- Zn3(AsO4)2·8H2O [C2/m]: r²SCAN+rVV10 electron mass within layers 0.42 m_e, electron density of states mass 0.44 m_e, effective density of conduction states at 300 K 7.2e+18 per cm³, distance to the next conduction band 2.06 eV, hole mass 11 m_e, hole mass within layers 9.9 m_e
- Sn6Cu3NiCo2 [R-3, rhombohedral], under 12 GPa pressure: PBEsol density of states within about 0.4 eV of the Fermi level 0.495 states/eV per atom
- cubic zinc sulfide, Sb at the S position (Sb(S)): HSE06 transition level above valence band (+2/+1) 0.22 eV, transition level below conduction band (+2/+1) 3.15 eV, transition level above valence band (+1/0) 0.88 eV, transition level below conduction band (+1/0) 2.49 eV, transition level above valence band (0/-1) 1.51 eV, transition level below conduction band (0/-1) 1.86 eV
- Ga3Ti2Zr3 [P6_3/mcm, hexagonal]: r²SCAN (remark: the magnetic order is undecided) magnetic moment 0.2 μB/atom
- Zr4Ge2CN [P-3m1]: r²SCAN permittivity at 633 nm (ε1) 1.8, permittivity at 633 nm (ε2) 17
- Ti3SiC2(0001) (P6_3/mmc) covered by Ta2C(0001) (P-3m1): r²SCAN+rVV10 shortest distance across 2.69 Å, contact potential -0.536 eV
- WTaSi2C4 [P3m1, trigonal]: rev-vdW-DF2 density of states within about 0.2 eV of the Fermi level 0.304 states/eV per atom
- Er3CsSe5 [Pnma, orthorhombic]: r²SCAN+rVV10 electron density of states mass 0.81 m_e, effective density of conduction states at 300 K 1.8e+19 per cm³, distance to the next conduction band 0.00 eV, hole mass 1.0 m_e, hole density of states mass 1.8 m_e, effective density of valence states at 300 K 6e+19 per cm³
- Al3In2N4Sb [R3m, rhombohedral]: SevenNet-l3i5 (machine-learned potential) (remark: doubtful: it relaxed to a cell whose proportions differ from the given one's by over 8%) lowest optical phonon at the zone centre (negative if imaginary) 41.52 cm⁻¹
- Au2CuSbSe4 [I-42m], at 1 GPa: MACE-MPA-0 (machine-learned potential) (remark: without LO-TO splitting) highest zone-center phonon 166 cm-1
- Zn4Au3CuLa2 [P-4m2, tetragonal]: r²SCAN electrons per atom (filled shells, La 5d) 2.4, band centre from the Fermi level (filled shells, La 5d) -2.41 eV, electrons per atom (filled shells, La 4f) 0.2, band centre from the Fermi level (filled shells, La 4f) -1.78 eV, electrons per atom (filled shells, Cu 3d) 9.8, band centre from the Fermi level (filled shells, Cu 3d) -2.93 eV
- TcPdO4 [P21/c], +3% biaxial strain in the (001) plane: MACE-MPA-0 (machine-learned potential) volume 12 Å³/atom
- AlNiTa [P-6m2, hexagonal]: PBEsol lowest optical phonon at the zone centre (negative if imaginary) 76.90 cm⁻¹
- NaScSSe [R3m, rhombohedral]: GAM volume 25 Å³/atom
- BaMn2P2O8 [I4_1/acd, tetragonal]: r²SCAN+U mean Bader basin volume (Ba) 22.6 Å³, mean Bader basin volume (Mn) 9.7 Å³, mean Bader basin volume (P) 2.8 Å³, mean Bader basin volume (O) 13.9 Å³
- Zn5Pd4Ru [Pmmm, orthorhombic]: r²SCAN states at the Fermi level 0.29 per eV per atom